DFT results

Zn3TeO6 [R3] | DFT-HSE06 | calculated minimum direct band gap 3.28 eV | calculated electronic band gap E_g with SOC included 3.25 eV | calculated minimum vertical band gap in the presence of SOC 3.28 eV
C22H16O2 [Pc] | DFT-HSE06 | calculated minimum direct band gap 3.07 eV | calculated electronic band gap E_g with SOC included 2.97 eV